Calculated properties

compound; symmetry; functional; result
skutterudite EuPt4Ge12; -; r2SCAN; cell volume (34 atoms) 649.4 Å³
Pt7Ag4; C2/m; PBEsol; cell volume (Z = 2) 340.0 Å³
rhombohedral InBP2; R3m; PET-MAD-S 1.6 (machine-learned potential); "cell volume (hexagonal axes) 217.9 Å³; number of atoms in the cell 12; volume per atom 18.16 Å³"
MgLaNO; P4/mmm; MACE-MPA-0 (machine-learned potential); "cell volume 60.13 Å³; number of formula units Z 1"
fluorite-type SrF2; -; LDA; "cell volume (Z = 4) 182.9 Å³; volume per atom 15.24 Å³"
monoclinic NaCaLaRuO6; Pc; r2SCAN; "cell volume 256.0 Å³; number of atoms in the cell 20; volume per atom 12.80 Å³"
cubic TaPt3; Pm-3m; r2SCAN; cell volume (4 atoms) 62.60 Å³
chalcopyrite CuBS2; -; r2SCAN; "cell volume (16 atoms) 224.8 Å³; volume per atom 14.05 Å³"
orthorhombic Ba3SnTe4Br2; Cmc21; r2SCAN; "cell volume 1705 Å³; number of atoms in the cell 40"
hexagonal ordered Co2Ge0.5Sn0.5; P-6m2; MACE-MPA-0 (machine-learned potential); "cell volume (6 atoms) 76.26 Å³; volume per atom 12.71 Å³"
monoclinic Se; C2/m; LDA; cell volume (4 atoms) 101.4 Å³
rhombohedral NiCu3; R-3m; SevenNet-l3i5 (machine-learned potential); cell volume (hexagonal axes, Z = 3) 138.9 Å³
monoclinic CoCu2; C2/m; MACE-MPA-0 (machine-learned potential); "cell volume 140.0 Å³; number of atoms in the cell 12"
orthorhombic Tm3SiN; Imma; r2SCAN; cell volume (20 atoms) 387.8 Å³
rhombohedral TiP; R3m; r2SCAN-L; cell volume (hexagonal axes, Z = 6) 186.6 Å³
trigonal Zr5MoN6; P-3m1; rMS-RPBEl; "cell volume (Z = 1) 141.0 Å³; volume per atom 11.75 Å³"
tetragonal Li2Co2Pt5Ga3; P4/nmm; r2SCAN; "cell volume 320.2 Å³; number of formula units Z 2"
monoclinic Nb2Se3; P21/m; GFN1-xTB (tight binding); "cell volume 181.4 Å³; number of atoms in the cell 10"
tetragonal RuCu2Al3; P4/mmm; PBEsol; "cell volume 78.26 Å³; number of formula units Z 1"
15R-ZnS; -; PBEsol; "cell volume (hexagonal axes, Z = 15) 575.6 Å³; volume per atom 19.19 Å³"
tetragonal TiWCN; I41md; r2SCAN+SOC; cell volume (16 atoms) 160.3 Å³
rhombohedral SnP3; R-3m; PBE+rVV10L; cell volume (hexagonal axes, Z = 6) 504.6 Å³
orthorhombic AlNbO4; Cmcm; BLYP; cell volume (24 atoms) 304.3 Å³
trigonal HfWCN; P3m1; PET-OMat-S (machine-learned potential); "cell volume 45.20 Å³; number of formula units Z 1"
orthorhombic ScZrCo2In; Cmmm; PET-OMat-S (machine-learned potential); "cell volume 341.4 Å³; number of formula units Z 4"
orthorhombic PtGe; -; LDA; "cell volume 126.7 Å³; number of formula units Z 4"
orthorhombic SrCaPb2Te4; Imma; HSE06; "cell volume 1123 Å³; number of atoms in the cell 32; volume per atom 35.08 Å³"
orthorhombic KGaSnTe3; Cmcm; r2SCAN+rVV10; cell volume (Z = 4) 801.8 Å³
orthorhombic MgZnSiO4; Imma; rigid-ion Morse (force field); cell volume (Z = 4) 277.2 Å³
CuAu-ordered In0.5Ga0.5P; P-4m2; PBEsol; "cell volume 90.54 Å³; number of atoms in the cell 4"
tetragonal Sr10Sb4O3; I4/mmm; r2SCAN+rVV10; "cell volume 949.6 Å³; number of atoms in the cell 34; volume per atom 27.93 Å³"
rhombohedral Pb3Ge3Si2; R3m; PET-OMat-S (machine-learned potential); cell volume (hexagonal axes, 24 atoms) 677.3 Å³